r2SCAN run on rhombohedral VCu3Te3Se [R3m, #160] (remark: signs depend on the cell's orientation) finished: electro-optical coefficient r33 = -0.80 pm/V, electro-optical coefficient r22 = -0.76 pm/V, electro-optical coefficient r13 = 0.21 pm/V, electro-optical coefficient r51 = -0.21 pm/V
r2SCAN run on ferroelectric sodium nitrite (remark: signs depend on the cell's orientation) finished: electro-optical coefficient r23 = -2.26 pm/V, electro-optical coefficient r42 = -2.16 pm/V, electro-optical coefficient r33 = -2.14 pm/V, electro-optical coefficient r51 = -0.73 pm/V, electro-optical coefficient r13 = -0.64 pm/V
r2SCAN run on orthorhombic La4O4Se3 [Amm2, #38] (remark: signs depend on the cell's orientation) finished: electro-optical coefficient r51 = 8.75 pm/V, electro-optical coefficient r13 = 8.47 pm/V, electro-optical coefficient r33 = 1.39 pm/V, electro-optical coefficient r23 = -0.15 pm/V, electro-optical coefficient r42 = -0.15 pm/V
r2SCAN run on orthorhombic SrB5O7F3 [Cmc21, #36] (remark: signs depend on the cell's orientation) finished: electro-optical coefficient r51 = 1.29 pm/V, electro-optical coefficient r13 = 1.05 pm/V, electro-optical coefficient r33 = -0.68 pm/V, electro-optical coefficient r42 = -0.33 pm/V, electro-optical coefficient r23 = -0.04 pm/V
r2SCAN run on tetragonal ordered MgSn0.5Si0.5P2 [I-4, #82] (remark: signs depend on the cell's orientation) finished: electro-optical coefficient r63 = 2.79 pm/V, electro-optical coefficient r41 = 2.70 pm/V, electro-optical coefficient r51 = 0.86 pm/V, electro-optical coefficient r13 = 0.81 pm/V
r2SCAN and r2SCAN+rVV10 run on Y2AgAuS4 [P-6m2] (remark: signs depend on the cell's orientation) finished: electro-optical coefficient r22 = -0.01 pm/V
r2SCAN and r2SCAN+rVV10 run on cubic ordered InAs0.25P0.75 [P-43m, #215] (remark: signs depend on the cell's orientation) finished: electro-optical coefficient r41 = 2.65 pm/V
r2SCAN run on tetragonal MoLu2O6 [I-42m, #121] (remark: signs depend on the cell's orientation) finished: electro-optical coefficient r63 = 0.63 pm/V, electro-optical coefficient r41 = -0.11 pm/V